First-principles data

La4CoO8 (Cmmm) was studied in r2SCAN+U, where its formation energy from the elements equals -3.11 eV/atom.
Mo4C3Si (Pmm2) was studied in MS-PBEl, where its formation energy from the elements equals 0.13 eV/atom.
FePd3Au (C2/c) was studied in DFT-r2SCAN, where its formation energy from the elements equals -0.12 eV/atom.
Within DFT-r2SCAN, Mg6NiGa2 (P-62m) is found to have a formation energy from the elements of -0.14 eV/atom.
Ti2CuPdGa2 (P-6m2) was studied in DFT-r2SCAN, where its formation energy from the elements equals -0.50 eV/atom.
Within DFT-r2SCAN, AgAuIn4 (P4/mmm) is found to have a formation energy from the elements of -0.18 eV/atom.
Within DFT-r2SCAN, BaLaNbO5 (Pna21) is found to have a formation energy from the elements of -3.33 eV/atom.
Within SevenNet-l3i5 (machine-learned potential), Cu2HgSiTe4 (Pmn21) is found to have a formation energy from the elements of -0.12 eV/atom.
lithium indium telluride (P-3m1) was studied in DFT-PBEsol, where its formation energy from the elements equals -0.52 eV/atom.
cadmium germanium nitride (R-3m) was studied in PET-OMat-S (machine-learned potential), where its formation energy from the elements equals 0.69 eV/atom.
BaNiHfS3 (Cmcm) was studied in DFT-r2SCAN, where its formation energy from the elements equals -1.73 eV/atom.
diphosphorus trisulfide (Pmn21) was studied in r2SCAN+rVV10, where its formation energy from the elements equals -0.17 eV/atom. Experiment gives P2S3 (phase not stated) a formation enthalpy of -19.2 kcal/mol (298 K).
gallium(III) arsenide (Cmcm) was studied in DFT-r2SCAN, where its formation energy from the elements equals -0.04 eV/atom. When GaAs (F-43m) is measured, the formation enthalpy is -17 kcal/mol (298 K).
Within DFT-r2SCAN, Ca3Co2O6 (R-3c) is found to have a formation energy from the elements of -2.37 eV/atom.
Na2GaPaS5 (Cmc21) was studied in r2SCAN+rVV10, where its formation energy from the elements equals -1.39 eV/atom.
NaW3CN3 (P-3m1) was studied in DFT-r2SCAN, where its formation energy from the elements equals -0.52 eV/atom.
Within DFT-r2SCAN, Ba2Au3ZnGe4 (P-4m2) is found to have a formation energy from the elements of -0.51 eV/atom.
Within DFT-r2SCAN, K2Cr2GeS6 (C2/m) is found to have a formation energy from the elements of -1.05 eV/atom.
K2SBr3Cl3 (Fmm2) was studied in DFT (LDA), where its formation energy from the elements equals -1.20 eV/atom.
CaBi3Ru4O14 (C2) was studied in DFT-r2SCAN, where its formation energy from the elements equals -1.45 eV/atom.
Within DFT-r2SCAN, CaLaSiI3 (P3m1) is found to have a formation energy from the elements of -1.55 eV/atom.
Cs3BeBr5 (I4/mcm) was studied in r2SCAN+rVV10, where its formation energy from the elements equals -1.82 eV/atom.
Sc4CoRu2Ga (R-3m) was studied in DFT-r2SCAN, where its formation energy from the elements equals -0.55 eV/atom.
NaCr(SO4)2 (C2/m) was studied in r2SCAN+U, where its formation energy from the elements equals -1.89 eV/atom.